DFT results

| crystal | space group | functional | result |
|---|---|---|---|
| ordered CdBeTe₀.₅Se₁.₅ | C2 | r²SCAN+rVV10 | unit cell volume 372.5 Å³; number of atoms in the cell 16; volume per atom 23.28 Å³ |
| barium orthosilicate (Ba₂SiO₄) | Pnma | r2SCAN | unit cell volume (28 atoms) 523.6 Å³; volume per atom 18.70 Å³ |
| Al₂Ga₂P₃As | P3m1 | r2SCAN | unit cell volume 167.6 Å³; number of formula units Z 1 |
| NaCa₂SbO | P4/mmm | r2SCAN | unit cell volume 106.3 Å³; number of atoms in the cell 5 |
| elpasolite Rb₂NaInF₆ | - | r2SCAN | unit cell volume 649.2 Å³; number of atoms in the cell 40; volume per atom 16.23 Å³ |
| PbCdSn₂Se₄ | Cmme | PBEsol | unit cell volume 829.2 Å³; number of atoms in the cell 32 |
| AgCuZnCl₄ | I4̄ | r2SCAN | unit cell volume 333.2 Å³; number of formula units Z 2 |
| indium (In) | Pm3̄m | PET-OMAD-S (machine-learned potential) | unit cell volume (1 atom) 27.40 Å³ |
| Ti₃NbP₅ | Pmmn | r²SCAN+rVV10 | unit cell volume 272.9 Å³; number of atoms in the cell 18 |
| alpha-silicon nitride | P31c | PBEsol | unit cell volume 297.3 Å³; number of atoms in the cell 28 |
| Ga₅SbN₄As₂ | P3m1 | PET-MAD-S 1.6 (machine-learned potential) | unit cell volume (Z = 1) 185.0 Å³ |
| tetragonal CsN3 | I4/mcm | vdW-DF-cx | unit cell volume 338.4 Å³; number of atoms in the cell 16 |